{"compound": "ErSrRbBr6", "space_group": "P-31c, No. 163", "method": "r2SCAN+rVV10", "closest Er–Br contact distance [Å]": 2.77, "closest Sr–Br contact distance [Å]": 3.03, "closest Rb–Br contact distance [Å]": 3.37}
{"compound": "Ba2Zn3Ga", "space_group": "Fmmm", "method": "r2SCAN", "closest Zn–Ga contact distance [Å]": 2.53, "closest Ba–Zn contact distance [Å]": 3.51}